1. ordered Mg0.25Cd0.75Se (space group P-43m), holes: r²SCAN with spin–orbit coupling maximum PF/τ at room temperature 8.0 ×10¹⁰ W/(m K² s), maximum PF/τ at 600 K 29 ×10¹⁰ W/(m K² s), maximum PF/τ at 900 K 54 ×10¹⁰ W/(m K² s)